Simulation summary

Task: estimate the r2SCAN result for orthorhombic B2Fe2NbTa in Amm2.
Answer: energy above the convex hull 48 meV/atom, energy of cohesion 6.55 eV/atom, DOS(EF) 0.30 per eV per atom, γ_bare 4.26 mJ/(mol K²), D_calc 9.80 g/cm^3 and spin-orbit-corrected formation energy per atom -0.535 eV/atom

Q: What does r2SCAN give for tetragonal AgCa2Ge4Ir3 in P-4m2?
A: The energy above the convex hull is 100 meV/atom, the energy of cohesion is 4.93 eV/atom, the DOS(EF) is 0.54 per eV per atom, the γ_bare is 12.8 mJ/(mol K²), the D_calc is 9.44 g/cm^3 and the spin-orbit-corrected formation energy per atom is -0.529 eV/atom.

Task: estimate the r2SCAN result for orthorhombic FeScZr2 in Pnma.
Answer: energy above the convex hull 144 meV/atom, energy of cohesion 4.96 eV/atom, DOS(EF) 1.05 per eV per atom, γ_bare 9.92 mJ/(mol K²) and D_calc 5.75 g/cm^3

Q: What does r2SCAN give for tetragonal AlNb14Sn in P4/mmm?
A: The energy above the convex hull is 55 meV/atom, the energy of cohesion is 6.12 eV/atom, the DOS(EF) is 0.97 per eV per atom, the γ_bare is 36.6 mJ/(mol K²), the D_calc is 8.28 g/cm^3 and the spin-orbit-corrected formation energy per atom is -0.068 eV/atom.

Task: estimate the r2SCAN result for rhombohedral Cs2LaNp3O12 in R-3m.
Answer: energy above the convex hull 27 meV/atom, energy of cohesion 5.85 eV/atom, DOS(EF) 0.82 per eV per atom, γ_bare 34.9 mJ/(mol K²), D_calc 6.25 g/cm^3 and spin-orbit-corrected formation energy per atom -2.991 eV/atom

Task: estimate the r2SCAN result for monoclinic AgPd4S in C2/c.
Answer: energy above the convex hull 78 meV/atom, energy of cohesion 3.84 eV/atom, DOS(EF) 0.48 per eV per atom, γ_bare 6.84 mJ/(mol K²) and D_calc 9.80 g/cm^3

Q: What does r2SCAN give for monoclinic Ag4Ca3In2 in C2/m?
A: The energy above the convex hull is 38 meV/atom, the energy of cohesion is 2.86 eV/atom, the DOS(EF) is 0.49 per eV per atom, the γ_bare is 10.35 mJ/(mol K²) and the D_calc is 5.88 g/cm^3.

Task: estimate the r2SCAN result for orthorhombic Co2InZn in Pmmm.
Answer: energy above the convex hull 180 meV/atom, energy of cohesion 3.19 eV/atom, DOS(EF) 0.36 per eV per atom, γ_bare 3.40 mJ/(mol K²) and D_calc 8.77 g/cm^3

Task: estimate the r2SCAN result for tetragonal CuRuSc2 in P4/mmm.
Answer: energy above the convex hull 24 meV/atom, energy of cohesion 5.03 eV/atom, DOS(EF) 0.51 per eV per atom, γ_bare 4.84 mJ/(mol K²) and D_calc 6.39 g/cm^3

Q: What does r2SCAN give for NbRh2Zn in Pmmn?
A: The energy above the convex hull is 46 meV/atom, the energy of cohesion is 5.25 eV/atom, the DOS(EF) is 0.57 per eV per atom, the γ_bare is 5.36 mJ/(mol K²) and the D_calc is 10.38 g/cm^3.

Q: What does r2SCAN give for orthorhombic Al2SrZn3 in Cmcm?
A: The energy above the convex hull is 60 meV/atom, the energy of cohesion is 2.47 eV/atom, the DOS(EF) is 0.23 per eV per atom, the γ_bare is 3.24 mJ/(mol K²) and the D_calc is 4.79 g/cm^3.

Q: What does r2SCAN give for cubic Fe4GaHf in F-43m?
A: The energy above the convex hull is 88 meV/atom, the energy of cohesion is 4.77 eV/atom, the DOS(EF) is 0.87 per eV per atom, the γ_bare is 12.30 mJ/(mol K²), the D_calc is 9.67 g/cm^3 and the spin-orbit-corrected formation energy per atom is -0.130 eV/atom.

Q: What does r2SCAN give for orthorhombic Al2Rh5Si in Pbam?
A: The energy above the convex hull is 0.0 meV/atom, the energy of cohesion is 5.76 eV/atom, the DOS(EF) is 0.37 per eV per atom, the γ_bare is 7.04 mJ/(mol K²) and the D_calc is 9.34 g/cm^3.

Q: What does r2SCAN+rVV10 give for monoclinic BrCPa in C2/m?
A: The energy above the convex hull is 0.0 meV/atom, the energy of cohesion is 6.47 eV/atom, the DOS(EF) is 0.19 per eV per atom, the γ_bare is 1.35 mJ/(mol K²), the D_calc is 8.27 g/cm^3 and the spin-orbit-corrected formation energy per atom is -1.129 eV/atom.

Task: estimate the r2SCAN result for tetragonal MoRuV in P4/nmm.
Answer: energy above the convex hull 85 meV/atom, energy of cohesion 5.68 eV/atom, DOS(EF) 0.66 per eV per atom, γ_bare 4.68 mJ/(mol K²) and D_calc 9.66 g/cm^3

Q: What does r2SCAN give for YRhIr2Ga4 in R-3m?
A: The energy above the convex hull is 84 meV/atom, the energy of cohesion is 5.08 eV/atom, the DOS(EF) is 0.34 per eV per atom, the γ_bare is 6.40 mJ/(mol K²), the D_calc is 10.88 g/cm^3 and the spin-orbit-corrected formation energy per atom is -0.674 eV/atom.

Task: estimate the r2SCAN result for orthorhombic CoHf2Ni in Amm2.
Answer: energy above the convex hull 64 meV/atom, energy of cohesion 5.92 eV/atom, DOS(EF) 0.63 per eV per atom, γ_bare 5.92 mJ/(mol K²), D_calc 12.44 g/cm^3 and spin-orbit-corrected formation energy per atom -0.403 eV/atom

Task: estimate the r2SCAN result for ZrTi5Ni6 in Cmmm.
Answer: energy above the convex hull 61 meV/atom, energy of cohesion 5.10 eV/atom, DOS(EF) 0.72 per eV per atom, γ_bare 20.3 mJ/(mol K²) and D_calc 6.78 g/cm^3

Task: estimate the r2SCAN result for tetragonal As3Ca2Ni4P in P-4m2.
Answer: energy above the convex hull 38 meV/atom, energy of cohesion 4.23 eV/atom, DOS(EF) 0.60 per eV per atom, γ_bare 14.0 mJ/(mol K²) and D_calc 6.02 g/cm^3

Q: What does r2SCAN give for TaCoRhCu in Pmmm?
A: The energy above the convex hull is 69 meV/atom, the energy of cohesion is 5.73 eV/atom, the DOS(EF) is 0.17 per eV per atom, the γ_bare is 1.56 mJ/(mol K²), the D_calc is 12.91 g/cm^3 and the spin-orbit-corrected formation energy per atom is -0.232 eV/atom.

Q: What does r2SCAN give for rhombohedral Ni3PdZn4 in R-3m?
A: The energy above the convex hull is 38 meV/atom, the energy of cohesion is 3.29 eV/atom, the DOS(EF) is 0.50 per eV per atom, the γ_bare is 9.44 mJ/(mol K²) and the D_calc is 9.24 g/cm^3.

Task: estimate the r2SCAN result for trigonal Mg2RhZn6 in P-3m1.
Answer: energy above the convex hull 92 meV/atom, energy of cohesion 2.16 eV/atom, DOS(EF) 0.31 per eV per atom, γ_bare 6.57 mJ/(mol K²) and D_calc 6.28 g/cm^3

Task: estimate the r2SCAN result for monoclinic Ca3IrSr in C2/m.
Answer: energy above the convex hull 16 meV/atom, energy of cohesion 3.28 eV/atom, DOS(EF) 0.53 per eV per atom, γ_bare 6.25 mJ/(mol K²), D_calc 3.75 g/cm^3 and spin-orbit-corrected formation energy per atom -0.224 eV/atom

Task: estimate the r2SCAN result for CaCoBN in P4/nmm.
Answer: energy above the convex hull 47 meV/atom, energy of cohesion 5.27 eV/atom, DOS(EF) 0.32 per eV per atom, γ_bare 3.04 mJ/(mol K²) and D_calc 4.37 g/cm^3